We ran PBEsol+SOC on Ca2MnNi2 [C2/m] and found that its magnetic moment is 0.0 μ_B/atom.